Computed values

compound & space group & functional & result \\
\hline
C13H19NO & Cc & r2SCAN+rVV10 & unit cell volume 1096 Å³; number of atoms in the cell 136 \\
macedonite (PTO) & - & PBEsol & unit cell volume 62.83 Å³; number of atoms in the cell 5; volume per atom 12.57 Å³ \\
F5 In1 K1 Rb1 & Pmmm & r²SCAN & unit-cell volume (8 atoms) 161.5 Å³ \\
Co1 Fe1 Ni5 Pt1 & Immm & PBEsol & volume of the conventional unit cell (Z = 2) 179.5 Å³; volume per atom 11.22 Å³ \\